Simulation summary

Cd2Si2AsP3 (C2), Cd vacancy by HSE06 → E(−1/−2) - E$_{VBM}$ 0.54 eV, E$_{CBM}$ - E(−1/−2) 1.38 eV
InAlO3 (P63/mmc), interstitial H by HSE06 → E(+1/−1) - E$_{VBM}$ 3.74 eV, E$_{CBM}$ - E(+1/−1) 0.31 eV
MgHgS2 (P3m1), Hg on Mg's site by HSE06 (remark: further charges may be stable) → E(+4/0) - E$_{VBM}$ 0.09 eV, E$_{CBM}$ - E(+4/0) 1.64 eV
Ag$_2$TiF$_6$ (P4$_2$/mnm), F monovacancy (V$_{F}$), 4f site at (0.25, 0.25, 0) by DD-RSH-CAM → E(+1/0) - E$_{VBM}$ 5.35 eV, E(0/−1) - E$_{VBM}$ 5.60 eV, E$_{CBM}$ - E(0/−1) 1.93 eV
Na3Cd2AsO6 (C2/m), As vacancy by DD-RSH-CAM (remark: further charges may be stable) → E(−2/−4) - E$_{VBM}$ 3.46 eV, E$_{CBM}$ - E(−2/−4) 1.11 eV, E(−4/−5) - E$_{VBM}$ 4.53 eV, E$_{CBM}$ - E(−4/−5) 0.04 eV
SrMg$_3$SiN$_4$ (I4$_1$/a), H interstitial defect (H$_{i}$) by HSE06 → E(+1/−1) - E$_{VBM}$ 2.79 eV, E$_{CBM}$ - E(+1/−1) 0.97 eV
Pb6B10O21 (P-1), Si on B's site, site 2i at 0.44 0.57 0.8 by r2SCAN with HSE06 band edges → E(+1/0) - E$_{VBM}$ 3.31 eV, E$_{CBM}$ - E(+1/0) 1.05 eV
CaF2 (Fm-3m), O on F's site next to Y on Ca's site by r²SCAN (remark: the host may rearrange around O_F–Y_Ca(-2)) → E(0/−2) - E$_{VBM}$ 8.21 eV
alpha-quartz SiO2 (P3221), F on O's site next to Zr on Si's site by HSE06 → E(+1/−1) - E$_{VBM}$ 5.25 eV, E$_{CBM}$ - E(+1/−1) 2.53 eV
GaAl$_4$Sb$_5$ (Imm2), substitutional C impurity at the Sb site (C$_{Sb}$), 4d site at (0, 0.3, 0.75) by HSE06 → E(0/−1) - E$_{VBM}$ 0.03 eV, E$_{CBM}$ - E(0/−1) 1.57 eV
beta-Si3N4 (P63/m), Mg on Si's site next to Mg on Si's site by HSE06 (remark: the host may rearrange around Mg_Si–Mg_Si(-1)) → E(−1/−2) - E$_{VBM}$ 1.52 eV, E$_{CBM}$ - E(−1/−2) 4.26 eV
hafnon (HfSiO$_4$), substitutional P impurity at the Si site next to a substitutional Y impurity at the Hf site (P$_{Si}$–Y$_{Hf}$) by r²SCAN → E(0/−2) - E$_{VBM}$ 5.11 eV
amorphous Sc2O3, Ga on Sc's site, mean over sites by HSE06 (remark: this method failed its lab check; a learned potential made the glass) → E(+1/0) - E$_{VBM}$ 0.77 eV, E$_{CBM}$ - E(+1/0) 4.72 eV, E(0/−1) - E$_{VBM}$ 5.06 eV, E$_{CBM}$ - E(0/−1) 0.43 eV, E(−1/−2) - E$_{VBM}$ 4.14 eV, E$_{CBM}$ - E(−1/−2) 1.35 eV
monoclinic ZrO2 (P21/c), interstitial O by r²SCAN → E(+2/0) - E$_{VBM}$ 0.23 eV, E(0/−2) - E$_{VBM}$ 1.66 eV
AlN, substitutional B impurity at the Al site next to an Al monovacancy (B$_{Al}$–V$_{Al}$) by r²SCAN (remark: B_Al–v_Al(+3) can rearrange into a lower defect; the host may rearrange around B_Al–v_Al(+3); B_Al–v_Al can rearrange into a lower defect) → E(+3/+1) - E$_{VBM}$ -0.44 eV
orthorhombic YF$_3$, F monovacancy (V$_{F}$), Wyckoff 8d, x = 0.17, y = 0.56, z = 0.88 by DD-RSH-CAM (remark: further charges may be stable) → E(+1/0) - E$_{VBM}$ 9.91 eV, E$_{CBM}$ - E(+1/0) 3.64 eV, E(0/−1) - E$_{VBM}$ 10.83 eV, E$_{CBM}$ - E(0/−1) 2.73 eV